formula  space group  system  method  remark  result
Cu2MgGeTe4  I-42m  Nd on Cu's site, in the growth that favours it most  r²SCAN+rVV10 with HSE06 band edges  further charges may be stable  formation energy with Fermi level at valence band top (charge +2) 1.88 eV; formation energy with Fermi level at valence band top (charge +1) 2.30 eV; formation energy with Fermi level at valence band top (charge 0) 2.81 eV
ordered Mg₀.₅Zn₀.₅O  Pmc2₁  F substituting for O (FO), site 2a at 0 0.16 0.62, in the growth that favours it most  r²SCAN with HSE06 band edges  further charges may be stable  formation energy with Fermi level at valence band top (charge +1) -2.21 eV; formation energy with Fermi level at valence band top (charge 0) 1.56 eV
CaSiN2  Pbca  Ni on Ca's site, site 8c at 0.24 0.51 0.57, in the growth that favours it most  r²SCAN with HSE06 band edges  further charges may be stable  formation energy with Fermi level at valence band top (charge +2) 1.25 eV; formation energy with Fermi level at valence band top (charge 0) 1.65 eV; formation energy with Fermi level at valence band top (charge -1) 3.79 eV; formation energy with Fermi level at valence band top (charge -2) 6.87 eV; formation energy with Fermi level at valence band top (charge -3) 11.59 eV; formation energy with Fermi level at valence band top (charge -4) 16.22 eV
SrLaMgTaO₆  Pc  Li substituting for Mg (LiMg), in the growth that favours it most  r²SCAN with HSE06 band edges  further charges may be stable  formation energy with Fermi level at valence band top (charge 0) 1.65 eV; formation energy with Fermi level at valence band top (charge -1) 2.62 eV
periclase (magnesia)  -  Sc substituting for Mg (ScMg), in the growth that favours it most  r²SCAN with HSE06 band edges  further charges may be stable  formation energy with Fermi level at valence band top (charge +1) -4.08 eV
SrCa5O6  C2/m  La on Sr's site, in the growth that favours it most  r²SCAN with HSE06 band edges  -  formation energy with Fermi level at valence band top (charge +1) -3.98 eV; formation energy with Fermi level at valence band top (charge 0) 1.18 eV
TmAgSe₂  P2₁2₁2₁  Tm self-interstitial (Tmᵢ), in the growth that favours it most  r²SCAN with HSE06 band edges  From another starting structure this defect rearranged the whole cell, so a lower form exists, its energies are upper limits, and its levels may be wrong  formation energy with Fermi level at valence band top (charge +3) 0.34 eV; formation energy with Fermi level at valence band top (charge +2) 1.85 eV; formation energy with Fermi level at valence band top (charge +1) 3.50 eV; formation energy with Fermi level at valence band top (charge 0) 5.39 eV; formation energy with Fermi level at valence band top (charge -1) 7.45 eV; formation energy with Fermi level at valence band top (charge -2) 10.18 eV
Cu₂ZnIn₂S₅  Cm  Sn substituting for In (SnIn), site 2a at 0.6 0 0.6, in the growth that favours it most  r²SCAN with HSE06 band edges  -  formation energy with Fermi level at valence band top (charge +1) -0.25 eV; formation energy with Fermi level at valence band top (charge 0) 0.83 eV; formation energy with Fermi level at valence band top (charge -1) 2.20 eV
AlGeP  P3m1  Se on P's site, site 1b at 1/3 2/3 0.08, in the growth that favours it most  r²SCAN with HSE06 band edges  further charges may be stable  formation energy with Fermi level at valence band top (charge +1) -0.08 eV; formation energy with Fermi level at valence band top (charge 0) 1.17 eV
Sr₂Bi₂O₇  Imma  Li substituting for Sr (LiSr), site 4a at 0 0 0, in equilibrium with the phases into which the crystal would decompose  r²SCAN with HSE06 band edges  -  formation energy with Fermi level at valence band top (charge +1) 2.05 eV; formation energy with Fermi level at valence band top (charge 0) 2.71 eV; formation energy with Fermi level at valence band top (charge -1) 3.42 eV
SrLaAgSe₂S  Cmcm  Se antisite on the S site (SeS), in the growth that favours it most  r²SCAN+rVV10 with HSE06 band edges  -  formation energy with Fermi level at valence band top (charge 0) -0.01 eV
P₄ON₆  Pnnm  O self-interstitial (Oᵢ), in equilibrium with the phases into which the crystal would decompose  r²SCAN with HSE06 band edges  -  formation energy with Fermi level at valence band top (charge 0) 4.15 eV; formation energy with Fermi level at valence band top (charge -1) 6.49 eV; formation energy with Fermi level at valence band top (charge -2) 8.35 eV